## tetragonal InGaP2 (112) [zincblende (110)]/tetragonal AlGaAs2 (100) [zincblende (110)] interface, lattice match 3
r2SCAN+rVV10 with HSE06 band edges results
remark: not checked against measurements
VBO (InGaP2 − AlGaAs2): -0.13 eV
CBO (InGaP2 − AlGaAs2): -0.10 eV

## tetragonal Ga2AsP (100) [zincblende (110)]/cubic GaAs (110) interface
r2SCAN+rVV10 with HSE06 band edges results
remark: not checked against measurements
VBO (Ga2AsP − GaAs): -0.22 eV
CBO (Ga2AsP − GaAs): 0.23 eV

## R-3c Ba3W2O9(01-12) on Cc Cu2GeS3(010)
r2SCAN+rVV10 with HSE06 band edges results
VBO (Ba3W2O9 − Cu2GeS3): -3.11 eV
CBO (Ba3W2O9 − Cu2GeS3): 0.59 eV

## cubic KMnF3 (100)/cubic InP (100) interface
r2SCAN+rVV10 with HSE06 band edges results
VBO (KMnF3 − InP): -1.20 eV
CBO (KMnF3 − InP): 2.50 eV